First-principles data

Mg<sub>7</sub>Ag<sub>2</sub>Au<sub>2</sub> [#44]
functional: DFT (r2SCAN)
imaginary dielectric function ε<sub>2</sub> (interband only) at 3 eV: 7.8
imaginary dielectric function ε<sub>2</sub> (interband only) at 5 eV: 2.2

Sc<sub>2</sub>Nb<sub>3</sub>Ge<sub>3</sub> [#38]
functional: DFT (r2SCAN)
imaginary dielectric function ε<sub>2</sub> (interband only) at 0.5 eV: 45
imaginary dielectric function ε<sub>2</sub> (interband only) at 0.75 eV: 32
imaginary dielectric function ε<sub>2</sub> (interband only) at 1 eV: 37
imaginary dielectric function ε<sub>2</sub> (interband only) at 1.25 eV: 31
imaginary dielectric function ε<sub>2</sub> (interband only) at 1.5 eV: 26
imaginary dielectric function ε<sub>2</sub> (interband only) at 2 eV: 21

SbTe<sub>2</sub> [#164]
functional: r2SCAN+rVV10
imaginary dielectric function ε<sub>2</sub> (interband only) at 3 eV: 25
imaginary dielectric function ε<sub>2</sub> (interband only) at 5 eV: 3.2

Mg<sub>3</sub>Pd<sub>2</sub>AuGa<sub>3</sub> [#189]
functional: DFT (r2SCAN)
imaginary dielectric function ε<sub>2</sub> (interband only) at 3 eV: 10
imaginary dielectric function ε<sub>2</sub> (interband only) at 5 eV: 4.8

SmCu2Si2 (samarium copper silicide) [I4/mmm, no. 139]
functional: DFT (r2SCAN)
imaginary dielectric function ε<sub>2</sub> (interband only) at 0.5 eV: 13
imaginary dielectric function ε<sub>2</sub> (interband only) at 0.75 eV: 16
imaginary dielectric function ε<sub>2</sub> (interband only) at 1 eV: 13
imaginary dielectric function ε<sub>2</sub> (interband only) at 1.25 eV: 16
imaginary dielectric function ε<sub>2</sub> (interband only) at 1.5 eV: 19
imaginary dielectric function ε<sub>2</sub> (interband only) at 2 eV: 18

NiAs-type NiTe [P63/mmc]
functional: DFT (r2SCAN)
imaginary dielectric function ε<sub>2</sub> (interband only) at 0.5 eV: 90
imaginary dielectric function ε<sub>2</sub> (interband only) at 0.75 eV: 72
imaginary dielectric function ε<sub>2</sub> (interband only) at 1 eV: 43
imaginary dielectric function ε<sub>2</sub> (interband only) at 1.25 eV: 27
imaginary dielectric function ε<sub>2</sub> (interband only) at 1.5 eV: 21
imaginary dielectric function ε<sub>2</sub> (interband only) at 2 eV: 11

Y<sub>2</sub>Pt<sub>4</sub>InSn<sub>3</sub> [#115]
functional: DFT (r2SCAN)
imaginary dielectric function ε<sub>2</sub> (interband only) at 3 eV: 10
imaginary dielectric function ε<sub>2</sub> (interband only) at 5 eV: 7.2

Zr<sub>2</sub>Rh<sub>5</sub>InB<sub>2</sub> [#127]
functional: DFT (r2SCAN)
imaginary dielectric function ε<sub>2</sub> (interband only) at 0.5 eV: 29
imaginary dielectric function ε<sub>2</sub> (interband only) at 0.75 eV: 22
imaginary dielectric function ε<sub>2</sub> (interband only) at 1 eV: 22
imaginary dielectric function ε<sub>2</sub> (interband only) at 1.25 eV: 24
imaginary dielectric function ε<sub>2</sub> (interband only) at 1.5 eV: 27
imaginary dielectric function ε<sub>2</sub> (interband only) at 2 eV: 21

AgHf<sub>3</sub>N [Cmcm, #63]
functional: DFT (r2SCAN)
imaginary dielectric function ε<sub>2</sub> (interband only) at 3 eV: 9.8
imaginary dielectric function ε<sub>2</sub> (interband only) at 5 eV: 6.6

SrCu<sub>2</sub>Zn<sub>2</sub> [#139]
functional: DFT (r2SCAN)
imaginary dielectric function ε<sub>2</sub> (interband only) at 0.5 eV: 48
imaginary dielectric function ε<sub>2</sub> (interband only) at 0.75 eV: 44
imaginary dielectric function ε<sub>2</sub> (interband only) at 1 eV: 39
imaginary dielectric function ε<sub>2</sub> (interband only) at 1.25 eV: 29
imaginary dielectric function ε<sub>2</sub> (interband only) at 1.5 eV: 22
imaginary dielectric function ε<sub>2</sub> (interband only) at 2 eV: 11

Ag<sub>4</sub>Au<sub>8</sub>In [#25]
functional: DFT (r2SCAN)
imaginary dielectric function ε<sub>2</sub> (interband only) at 0.5 eV: 103
imaginary dielectric function ε<sub>2</sub> (interband only) at 0.75 eV: 54
imaginary dielectric function ε<sub>2</sub> (interband only) at 1 eV: 36
imaginary dielectric function ε<sub>2</sub> (interband only) at 1.25 eV: 19
imaginary dielectric function ε<sub>2</sub> (interband only) at 1.5 eV: 12
imaginary dielectric function ε<sub>2</sub> (interband only) at 2 eV: 4.7

Mg<sub>3</sub>InAl [#62]
functional: DFT (r2SCAN)
imaginary dielectric function ε<sub>2</sub> (interband only) at 0.5 eV: 131
imaginary dielectric function ε<sub>2</sub> (interband only) at 0.75 eV: 77
imaginary dielectric function ε<sub>2</sub> (interband only) at 1 eV: 63
imaginary dielectric function ε<sub>2</sub> (interband only) at 1.25 eV: 56
imaginary dielectric function ε<sub>2</sub> (interband only) at 1.5 eV: 47
imaginary dielectric function ε<sub>2</sub> (interband only) at 2 eV: 20

Zr<sub>2</sub>NiRh<sub>5</sub> [#55]
functional: DFT (r2SCAN)
imaginary dielectric function ε<sub>2</sub> (interband only) at 0.5 eV: 39
imaginary dielectric function ε<sub>2</sub> (interband only) at 0.75 eV: 44
imaginary dielectric function ε<sub>2</sub> (interband only) at 1 eV: 53
imaginary dielectric function ε<sub>2</sub> (interband only) at 1.25 eV: 45
imaginary dielectric function ε<sub>2</sub> (interband only) at 1.5 eV: 31
imaginary dielectric function ε<sub>2</sub> (interband only) at 2 eV: 16

ZrRhIr<sub>2</sub> [#123]
functional: DFT (r2SCAN)
imaginary dielectric function ε<sub>2</sub> (interband only) at 3 eV: 23
imaginary dielectric function ε<sub>2</sub> (interband only) at 5 eV: 13

CaY2HfAs4 [P2/m]
functional: DFT (r2SCAN)
imaginary dielectric function ε<sub>2</sub> (interband only) at 0.5 eV: 5.8
imaginary dielectric function ε<sub>2</sub> (interband only) at 0.75 eV: 1.4
imaginary dielectric function ε<sub>2</sub> (interband only) at 1 eV: 6.4
imaginary dielectric function ε<sub>2</sub> (interband only) at 1.25 eV: 13
imaginary dielectric function ε<sub>2</sub> (interband only) at 1.5 eV: 13
imaginary dielectric function ε<sub>2</sub> (interband only) at 2 eV: 12

Cr3Fe2Si2 [R3m]
functional: DFT (r2SCAN)
imaginary dielectric function ε<sub>2</sub> (interband only) at 3 eV: 23
imaginary dielectric function ε<sub>2</sub> (interband only) at 5 eV: 9.9